When Ca₇Bi₃O₂ in Cmmm, #65 is calculated with r2SCAN+rVV10, the formation energy per atom is -1.70 eV per atom.
We ran PBEsol on HfNb₂WC₃ in R3m, #160 (under 1.5 GPa pressure) and found that its calculated band gap is 0.00 eV.
When monoclinic gallium telluride in C2/m, #12 (geometry from r2SCAN plus rVV10 nonlocal correlation) is calculated with r2SCAN0, the calculated band gap is 2.49 eV. In experiments on it, the band gap is 1.66 eV (layered, 300 K).
We ran a calculation of effective masses (r2SCAN on HSE06's structure, without spin-orbit coupling) on Ba7W4O19 in C2/m and found that its electron density-of-states effective mass is 2.78 m_e, its valence-band DOS effective mass is 12.06 m_e, its avg. mh* is 10.68 m_e, its minimum energy separation to the next conduction band for states near the CBM is 0.02 eV, its effective electron mass mn* in the direction of lowest mass is 0.58 m_e and its electron effective mass in the heaviest direction is 13.38 m_e.
When CaAu(SeO3)2 in C2/c is calculated with HSE06, the max abs(m) in Au atomic spheres is 0.51 Bohr magnetons and the max abs(m) in O atomic spheres is 0.11 Bohr magnetons.
We ran SCAN+rVV10 on ordered Mg₀.₅Zn₀.₅O in P4/mmm, #123 (ε_[110] = -0.5%, uniaxial) and found that its volume per atom is 9.4 Å^3/atom.
We ran N12 on InPS₃Se in P1, #1 and found that its lowest zone-center optical phonon frequency (negative if imaginary) is 61.40 cm-1, its average high-frequency dielectric constant is 5.470 and its long-wavelength index of refraction (isotropic average) is 2.339.
When the (0001) surface of CrIr₃ in P6₃/mmc, #194 (d_slab = 8.5 Å) is calculated with LDA, the total magnetic moment per atom is 0.11 μB per atom.
When Rb2U3HfO12 in R-3m is calculated with r2SCAN shifted to the HSE06 gap, the photon energy at which the direct absorption coefficient reaches 1 μm⁻¹ is 4.22 eV, the calculated offset of the absorption onset above the band gap is 0.49 eV, the photon energy at which the direct absorption coefficient reaches 10 μm⁻¹ is 4.57 eV, the direct-transition absorption coefficient α(589 nm) is 0.00 per μm and the ideal solar cell efficiency η (thickness L = 0.5 μm, direct absorption) is 0.0 %.
When Pnma NiGe(001) on P42/nmc HfO2(100) is calculated with r2SCAN+rVV10, the shortest nearest-neighbour distance across the interface is 1.90 angstrom and the interface dipole is 1.55 eV.
When MgHfPdPt in F-43m is calculated with r2SCAN, the total DOS at the Fermi energy calculated with SOC is 0.50 per eV per atom.
When La4Mn3TiO12 in P-1 is calculated with r2SCAN+U, the DOS effective mass md* of the conduction band is 0.96 m_e, the conduction-band effective DOS at 300 K is 2.4e+19 per cm³, the energy difference from the first conduction band to the next with the same spin is 0.99 eV, the separation between the spin-up and spin-down conduction band minima is 1.34 eV, the mh is 1.3 m_e and the DOS effective mass m*_DOS (holes) is 1.6 m_e.
We ran MACE-MPA-0 (machine-learned potential) on SnGe₅Se₅Te in P2/m, #10 and found that its formation energy per atom is -0.22 eV per atom.
We ran HSE06 on gallium(III) selenide in P6₁, #169 (+1% (101̄0) biaxial strain, out-of-plane dimension fixed) and found that its calculated smallest direct gap is 1.907 eV, its strain energy Es is 1.204 meV atom⁻¹ and its average of the two in-plane principal stresses (tension taken as positive) is 0.824 GPa. In experiments on unstrained Ga2Se3 (α, sphalerite, F-43m), the smallest direct gap is 2.1 eV.
We ran r2SCAN+rVV10 on La₄Pd₃Sb₈ in P4̄m2, #115 and found that its reflectance at 450 nm is 39 %, its reflectance at 550 nm is 41 %, its reflectance at 633 nm is 50 % and its reflectance at 650 nm is 53 %.
We ran r2SCAN on strontium orthogermanate in P2₁/m, #11 (under 4 GPa pressure) and found that its lowest zone-center optical phonon frequency (negative if imaginary) is 19.04 cm-1, its average high-frequency dielectric constant is 3.157 and its long-wavelength index of refraction (isotropic average) is 1.777.